Calculated properties

RhNi2Ta [No. 38] was studied in DFT (r2SCAN), where its zz component of the Rh electric-field-gradient tensor in its principal axis system equals 7.29 ×10²¹ V/m² and its Rh-site field-gradient asymmetry parameter equals 0.07.

ThSr2BaSe7 [No. 44] was studied in r²SCAN+rVV10, where its zz component of the Ba electric-field-gradient tensor in its principal axis system equals -2.19 ×10²¹ V/m², its Ba-site field-gradient asymmetry parameter equals 0.96, its size of the Ba NMR quadrupolar coupling CQ equals 12.5 MHz, its position of the highest-frequency peak in the barium NQR spectrum equals 7.15 MHz, its zz component of the Sr electric-field-gradient tensor in its principal axis system equals 1.90 ×10²¹ V/m² and its Sr-site field-gradient asymmetry parameter equals 0.56.

Within DFT (r2SCAN), CuPtNiFe [No. 119] is found to have a zz component of the Cu electric-field-gradient tensor in its principal axis system of -1.45 ×10²¹ V/m², a Cu-site field-gradient asymmetry parameter of 0.00, a size of the Cu NMR quadrupolar coupling CQ of 7.71 MHz and a position of the highest-frequency peak in the copper NQR spectrum of 3.85 MHz.

Within DFT (r2SCAN), CuTlO [No. 119] is found to have a zz component of the O electric-field-gradient tensor in its principal axis system of -3.98 ×10²¹ V/m², an O-site field-gradient asymmetry parameter of 0.08, a size of the O NMR quadrupolar coupling CQ of 2.46 MHz and a position of the highest-frequency peak in the oxygen NQR spectrum of 0.738 MHz.

Within DFT (r2SCAN), Mo3V2Ta [No. 123] is found to have a zz component of the Ta electric-field-gradient tensor in its principal axis system of 1.23 ×10²¹ V/m², a Ta-site field-gradient asymmetry parameter of 0.00, a size of the Ta NMR quadrupolar coupling CQ of 94.2 MHz, a position of the highest-frequency peak in the tantalum NQR spectrum of 20.2 MHz, a zz component of the V electric-field-gradient tensor in its principal axis system of -0.36 ×10²¹ V/m² and a V-site field-gradient asymmetry parameter of 0.00.

SrLa8Co4 [I4/m] was studied in DFT (r2SCAN), where its zz component of the Sr electric-field-gradient tensor in its principal axis system equals 0.07 ×10²¹ V/m², its Sr-site field-gradient asymmetry parameter equals 0.00, its size of the Sr NMR quadrupolar coupling CQ equals 0.508 MHz, its position of the highest-frequency peak in the strontium NQR spectrum equals 0.085 MHz, its zz component of the Co electric-field-gradient tensor in its principal axis system equals 2.45 ×10²¹ V/m² and its Co-site field-gradient asymmetry parameter equals 0.05.

Within DFT (r2SCAN), ordered Ba0.5Sr0.5B6 [No. 225] is found to have a zz component of the Ba electric-field-gradient tensor in its principal axis system of 0.00 ×10²¹ V/m², a zz component of the Sr electric-field-gradient tensor in its principal axis system of 0.00 ×10²¹ V/m², a zz component of the B electric-field-gradient tensor in its principal axis system of -1.00 ×10²¹ V/m², a B-site field-gradient asymmetry parameter of 0.03, a size of the B NMR quadrupolar coupling CQ of 0.982 MHz and a position of the highest-frequency peak in the boron NQR spectrum of 0.491 MHz.

Ag2TeF6 [P42/mnm] was studied in DFT (r2SCAN), where its zz component of the Ag electric-field-gradient tensor in its principal axis system equals 2.99 ×10²¹ V/m², its Ag-site field-gradient asymmetry parameter equals 0.79, its zz component of the Te electric-field-gradient tensor in its principal axis system equals 1.51 ×10²¹ V/m² and its Te-site field-gradient asymmetry parameter equals 0.52.

AlZn2Pt2RhZr3 [No. 38] was studied in DFT (r2SCAN), where its zz component of the Rh electric-field-gradient tensor in its principal axis system equals 6.31 ×10²¹ V/m², its Rh-site field-gradient asymmetry parameter equals 0.25, its zz component of the Zn electric-field-gradient tensor in its principal axis system equals 1.54 ×10²¹ V/m², its Zn-site field-gradient asymmetry parameter equals 0.11, its size of the Zn NMR quadrupolar coupling CQ equals 4.54 MHz and its position of the highest-frequency peak in the zinc NQR spectrum equals 1.36 MHz.

Within DFT (r2SCAN), Y4RhIn3 [P4/mmm] is found to have a zz component of the Rh electric-field-gradient tensor in its principal axis system of 2.16 ×10²¹ V/m² and a Rh-site field-gradient asymmetry parameter of 0.00.

Within DFT (r2SCAN), ZnCuRuSc [No. 47] is found to have a zz component of the Sc electric-field-gradient tensor in its principal axis system of 2.41 ×10²¹ V/m², a Sc-site field-gradient asymmetry parameter of 0.48, a size of the Sc NMR quadrupolar coupling CQ of 12.8 MHz, a position of the highest-frequency peak in the scandium NQR spectrum of 2.68 MHz, a zz component of the Ru electric-field-gradient tensor in its principal axis system of -9.68 ×10²¹ V/m² and a Ru-site field-gradient asymmetry parameter of 0.56.

CoK4O4 [No. 137] was studied in r²SCAN+U, where its zz component of the K electric-field-gradient tensor in its principal axis system equals 1.96 ×10²¹ V/m², its K-site field-gradient asymmetry parameter equals 0.84, its size of the K NMR quadrupolar coupling CQ equals 2.86 MHz, its position of the highest-frequency peak in the potassium NQR spectrum equals 1.59 MHz, its zz component of the Co electric-field-gradient tensor in its principal axis system equals -0.096 ×10²¹ V/m² and its Co-site field-gradient asymmetry parameter equals 0.00.

Within r²SCAN+rVV10, AgYBaSeS2 [No. 63] is found to have a zz component of the Ag electric-field-gradient tensor in its principal axis system of 4.00 ×10²¹ V/m², an Ag-site field-gradient asymmetry parameter of 0.86, a zz component of the Ba electric-field-gradient tensor in its principal axis system of 1.61 ×10²¹ V/m², a Ba-site field-gradient asymmetry parameter of 0.09, a size of the Ba NMR quadrupolar coupling CQ of 9.19 MHz and a position of the highest-frequency peak in the barium NQR spectrum of 4.60 MHz.

Tutton salt Rb2Mg(SeO4)2·6H2O was studied in DFT (r2SCAN), where its zz component of the Rb electric-field-gradient tensor in its principal axis system equals 2.06 ×10²¹ V/m², its Rb-site field-gradient asymmetry parameter equals 0.75, its size of the Rb NMR quadrupolar coupling CQ equals 6.65 MHz, its position of the highest-frequency peak in the rubidium NQR spectrum equals 3.63 MHz, its zz component of the Mg electric-field-gradient tensor in its principal axis system equals -0.98 ×10²¹ V/m² and its Mg-site field-gradient asymmetry parameter equals 0.37.

Sr2PN3 [Cmce] was studied in DFT (r2SCAN), where its zz component of the P electric-field-gradient tensor in its principal axis system equals -5.78 ×10²¹ V/m² and its P-site field-gradient asymmetry parameter equals 0.52.

RuWV4 [No. 65] was studied in DFT (r2SCAN), where its zz component of the W electric-field-gradient tensor in its principal axis system equals -11.7 ×10²¹ V/m², its W-site field-gradient asymmetry parameter equals 0.08, its zz component of the Ru electric-field-gradient tensor in its principal axis system equals 2.34 ×10²¹ V/m², its Ru-site field-gradient asymmetry parameter equals 0.72, its size of the Ru NMR quadrupolar coupling CQ equals 26.0 MHz and its position of the highest-frequency peak in the ruthenium NQR spectrum equals 7.21 MHz.

Within DFT (r2SCAN), In3Y2 [No. 43] is found to have a zz component of the Y electric-field-gradient tensor in its principal axis system of -0.88 ×10²¹ V/m² and an Y-site field-gradient asymmetry parameter of 0.45.

GaK3Se3 [No. 14] was studied in r²SCAN+rVV10, where its zz component of the Ga electric-field-gradient tensor in its principal axis system equals 4.82 ×10²¹ V/m², its Ga-site field-gradient asymmetry parameter equals 0.65, its size of the Ga NMR quadrupolar coupling CQ equals 19.9 MHz and its position of the highest-frequency peak in the gallium NQR spectrum equals 10.6 MHz.

Bi3TlO4Cl2 [No. 38] was studied in r²SCAN+rVV10, where its zz component of the Tl electric-field-gradient tensor in its principal axis system equals -10.1 ×10²¹ V/m², its Tl-site field-gradient asymmetry parameter equals 0.27, its zz component of the O electric-field-gradient tensor in its principal axis system equals -6.05 ×10²¹ V/m², its O-site field-gradient asymmetry parameter equals 0.07, its size of the O NMR quadrupolar coupling CQ equals 3.75 MHz and its position of the highest-frequency peak in the oxygen NQR spectrum equals 1.12 MHz.

Rb2TeOF4 [No. 63] was studied in DFT (r2SCAN), where its zz component of the Te electric-field-gradient tensor in its principal axis system equals -83.1 ×10²¹ V/m², its Te-site field-gradient asymmetry parameter equals 0.01, its zz component of the O electric-field-gradient tensor in its principal axis system equals 12.7 ×10²¹ V/m², its O-site field-gradient asymmetry parameter equals 0.06, its size of the O NMR quadrupolar coupling CQ equals 7.85 MHz and its position of the highest-frequency peak in the oxygen NQR spectrum equals 2.35 MHz.

Within r²SCAN+rVV10, RbLuCdSe3 [Cmcm] is found to have a zz component of the Rb electric-field-gradient tensor in its principal axis system of 1.85 ×10²¹ V/m², a Rb-site field-gradient asymmetry parameter of 0.43, a size of the Rb NMR quadrupolar coupling CQ of 5.97 MHz, a position of the highest-frequency peak in the rubidium NQR spectrum of 3.07 MHz, a zz component of the Lu electric-field-gradient tensor in its principal axis system of 11.4 ×10²¹ V/m² and a Lu-site field-gradient asymmetry parameter of 0.22.

C10H17Cl5ORuS2 [No. 2] was studied in r²SCAN+rVV10, where its zz component of the Ru electric-field-gradient tensor in its principal axis system equals 3.24 ×10²¹ V/m², its Ru-site field-gradient asymmetry parameter equals 0.89, its size of the Ru NMR quadrupolar coupling CQ equals 36.0 MHz, its position of the highest-frequency peak in the ruthenium NQR spectrum equals 9.69 MHz, its zz component of the O electric-field-gradient tensor in its principal axis system equals 0.66 ×10²¹ V/m² and its O-site field-gradient asymmetry parameter equals 0.10.

Within r²SCAN+rVV10, SnPb2GeS5 [No. 36] is found to have a zz component of the Sn electric-field-gradient tensor in its principal axis system of -11.9 ×10²¹ V/m², a Sn-site field-gradient asymmetry parameter of 0.04, a zz component of the Ge electric-field-gradient tensor in its principal axis system of -8.14 ×10²¹ V/m², a Ge-site field-gradient asymmetry parameter of 0.64, a size of the Ge NMR quadrupolar coupling CQ of 38.6 MHz and a position of the highest-frequency peak in the germanium NQR spectrum of 6.21 MHz.

ordered Hg0.5Zn0.5Se [No. 31] was studied in r²SCAN+rVV10, where its zz component of the Zn electric-field-gradient tensor in its principal axis system equals -0.84 ×10²¹ V/m², its Zn-site field-gradient asymmetry parameter equals 0.70, its size of the Zn NMR quadrupolar coupling CQ equals 2.49 MHz and its position of the highest-frequency peak in the zinc NQR spectrum equals 0.691 MHz.